Simulation summary

With r2SCAN+rVV10 with HSE06 band edges, we obtain for Im-3m Ta(110) on F-43m CuBr(110) (remark: this method failed a lab check: a barrier's change between two metals on one substrate) a Schottky barrier height for electrons of 1.18 eV and a Schottky barrier height for holes of 1.00 eV.
Calculations on the ζ-Fe2N-type ditungsten carbide (101)/trigonal lanthanum oxide (01-11) contact with r2SCAN+rVV10 with HSE06 band edges (remark: this method failed a lab check: a barrier's change between two metals on one substrate) yield a Schottky barrier height for electrons of 1.50 eV and a Schottky barrier height for holes of 3.77 eV.
Calculations on the CuAu-type NbIr(101)/B3 aluminum antimonide (110) contact with r2SCAN+rVV10 with HSE06 band edges (remark: this method failed a lab check: a barrier's change between two metals on one substrate) yield a Schottky barrier height for electrons of 0.809 eV and a Schottky barrier height for holes of 0.745 eV.
Calculations on the tetragonal tin(100)/tetragonal AlInAs$_2$(100) [zincblende (110)] contact with r2SCAN+rVV10 with HSE06 band edges (remark: this method failed a lab check: a barrier's change between two metals on one substrate) yield a Schottky barrier height for electrons of 0.685 eV and a Schottky barrier height for holes of 0.713 eV.
Calculations on the interface between amorphous indium phosphate and gallium nitride with r2SCAN with hybrid band edges (remark: a learned potential made the glass; this method failed a lab check: barrier for electrons) yield a conduction-band offset (insulator minus the semiconductor) of 0.870 eV.
With r2SCAN+rVV10 with HSE06 band edges, we obtain for calcium fluoride (111) (fluorite structure) covered by zinc(0001) a Schottky barrier height for electrons of 3.56 eV.
With r2SCAN+rVV10 with HSE06 band edges, we obtain for the tetragonal niobium arsenide (103)/rhombohedral neodymium aluminate (11-20) contact (remark: this method failed a lab check: a barrier's change between two metals on one substrate; 4f levels left out) a Schottky barrier height for electrons of 2.00 eV and a Schottky barrier height for holes of 3.67 eV.
With r2SCAN+rVV10 with HSE06 band edges, we obtain for the trigonal dititanium oxide (01-11)/tetragonal Si$_3$Ge(210) [diamond structure (310)] contact (remark: this method failed a lab check: a barrier's change between two metals on one substrate) a Schottky barrier height for electrons of 0.46 eV and a Schottky barrier height for holes of 0.37 eV.